{"compound": "Na9Cr5O10", "space_group": "P-3m1", "method": "r²SCAN", "magnetization M [μ_B/atom]": 0.00}
{"compound": "K2NiF4-type strontium orthotitanate", "method": "r²SCAN", "magnetization M [μ_B/atom]": 0.00}
{"compound": "CuHg(SeO₃)₂", "space_group": "P2₁/c", "method": "B3LYP", "remark": "it relaxed far from the starting structure; in its own antiferromagnetic order", "magnetization M [μ_B/atom]": 0.00}
{"compound": "CaY₂O₄", "space_group": "Fd3̄m", "method": "r2SCANh", "magnetization M [μ_B/atom]": 0.00}
{"compound": "Au₂Am(SO₄)₄", "space_group": "C2/m", "method": "r²SCAN", "magnetization M [μ_B/atom]": 0.30}
{"compound": "Ga₈Si₄₈Te₇", "space_group": "R3m", "method": "r2SCAN+D4", "magnetization M [μ_B/atom]": 0.00}
{"compound": "Cu3GaTe2I2", "space_group": "P-4m2", "method": "r²SCAN", "magnetization M [μ_B/atom]": 0.00}
{"compound": "C₆H₆Cl₆FeO₉Ru₂", "space_group": "P1̄", "method": "vdW-DF-cx", "magnetization M [μ_B/atom]": 0.13}